DFT results

We ran r2SCAN+rVV10 on SnPS3 (space group R-3) (-1% uniaxial strain along [11-20]) and found that its lowest zone-center optical phonon frequency (negative if imaginary) is 47.83 1/cm.

When SrCeMoN4 (space group P21/m) is calculated with r²SCAN, the first-neighbor distance r(Mo–N) is 1.80 angstrom, the first-neighbor distance r(Ce–N) is 2.32 angstrom and the first-neighbor distance r(Sr–N) is 2.55 angstrom.

When Li2GdIO6 (space group R-3) is calculated with r²SCAN, the electron DOS effective mass is 1.3 m0, the conduction-band effective DOS at 300 K is 3.6e+19 per cm³, the spacing of the two lowest conduction bands in the spin channel of the CBM is 2.91 eV, the opposite-spin CB edge relative to the overall CB minimum is 0.21 eV, the effective mass (holes) is 3.3 m0 and the valence band DOS mass is 5.0 m0.

When GeBrF (space group Pnma) (wavelength: 200, thickness: 2000, diameter: 50, bias: 3, gap: HSE06, bands: semilocal) is calculated with a photodiode's simulation (drift-diffusion, with HSE06's gap and AMSET on r2SCAN's bands), the PD bandwidth is 0.54 GHz, the QE (λ = 200 nm) is 100 %, the η × f_3dB is 0.54 GHz and the J_sat is 81.3 A/cm².

When Sr5Bi3F (space group I4/mcm) is calculated with r2SCAN + SOC, the electronic band gap at the r2SCAN+SOC level is 0.07 eV.

When TiW2O6 (space group P21/c) is calculated with r2SCAN+U, the V/N is 11.3 Å³/atom.

We ran r²SCAN on N-terminated diamond (110) contacted by ZrGa2 and found that its interfacial energy γ is 5.30 J/m².

We ran MACE-MPA-0 (machine-learned potential) on MnAg3S4 (space group I-42m) and found that its ΔEf is -0.20 eV per atom.